DFT results

1. Ba5V3O12F in P63/m: r²SCAN shifted to the HSE06 gap n_∞ 1.85, electronic dielectric constant 3.42, index of refraction at 589 nm 1.89, optical birefringence (λ → ∞) 0.002, 589 nm birefringence 0.003, ν_d 35
2. Ag2 As2 Ga4 S1 Se3 in C2: PBEsol S-wave velocity of the polycrystalline material 2.117 km s⁻¹, Debye characteristic temperature from elastic data 247.7 K
3. B10 La2 O19 Y1 in C2: PBEsol (remark: signs depend on the cell's orientation) piezoelectric coefficient e14 -0.10 C/m², piezoelectric coefficient e16 0.06 C/m², piezoelectric coefficient e21 0.06 C/m², piezoelectric coefficient e22 0.37 C/m², piezoelectric coefficient e23 0.04 C/m², piezoelectric coefficient e25 0.00 C/m²
4. Cu2SiTe2Se in Cmc21: r²SCAN + SOC (remark: The undoped crystal's own electrons and holes change the coefficient by 10 μV/K or more up to 10¹⁹ per cm³ at 600 K and up to 10²⁰ at 900 K, and the second set's often at heavier doping and lower temperature too. Those values, of which some even have their sign reversed, hang on the gap, and on giving electrons and holes the same relaxation time. r2SCAN usually makes a gap too narrow. HSE06 gives these bands a gap of 0.94 eV) undoped Seebeck coefficient at 300 K in the density-of-states scattering model -395 μV/K, undoped Seebeck coefficient at 600 K in the density-of-states scattering model -219 μV/K, undoped Seebeck coefficient at 900 K in the density-of-states scattering model -130 μV/K
5. Fe1 Ni4 S4 in I-42m: r2SCAN density of states at the Fermi level 0.60 per eV per atom
6. FeRhPd6 in Fm-3m: r2SCAN formation enthalpy -0.04 eV per atom
7. TlLaSiSe4 in P21: r²SCAN+rVV10 b-axis hole effective mass 0.33 m₀, m_h* (17° from a) 6.0 m₀, effective hole mass along a direction tilted 17° from the normal to the a–b plane 19 m₀
8. EuTl3 in P63/mmc: r2SCAN formation enthalpy -0.33 eV per atom
9. Ti5Te4 in I4/m, (100) surface, ending in Te over Ti: r2SCAN isotropic surface stress f (tensile positive) -0.5 N/m
10. Fr3TlAs in Cmcm: r²SCAN+rVV10 unscreened plasma energy of the conduction electrons 1.84 eV, lowest principal unscreened plasma frequency 1.27 eV, ħω of the lowest plasmon 4.52 eV, transparency window width above the plasmon energy 0.00 eV, solar-weighted absorptance of an optically thick sample 70 %, luminous transmittance of a 10 nm thick film 55 %
11. Al5 Be4 Ni3 O16 in P-1: HSE06 Young's modulus E from the HSE06 hybrid functional 341 GPa, shear modulus G 135.5 GPa, HSE06 bulk modulus 234 GPa
12. Cl8 Cs1 Ga2 Tl1 in R-3: r²SCAN+rVV10 average Bader volume per Cs atom 37.4 Å³, average Bader volume per Tl atom 33.3 Å³, average Bader volume per Ga atom 11.0 Å³, average Bader volume per Cl atom 33.7 Å³
13. Ga4Se3S in P63mc, Se vacancy, site 2a at 0 0 0.36: r²SCAN+rVV10 with HSE06 band edges emission FWHM at 300 K for hole capture in charge state -1 0.35 eV
14. C2 Cd1 O6 Rb2 in R-3m: r2SCAN r.m.s. amplitude of thermal vibration of O along the c-axis at T = 298 K 0.176 Å, O RMS displacement ⊥ c at 298 K 0.121 Å
15. P63mc CdS(10-10) on P4/nmm BaHBr(101): r²SCAN+rVV10 work of separation W_sep 0.428 J m⁻², shortest film–substrate distance 1.87 Å, interface dipole potential step ΔV 0.875 eV
16. Y3VO7 in C2221: r²SCAN shifted to the HSE06 gap n_∞ 2.21, electronic dielectric constant 4.87, index of refraction at 589 nm 2.33, optical birefringence (λ → ∞) 0.048, 589 nm birefringence 0.061, ν_d 12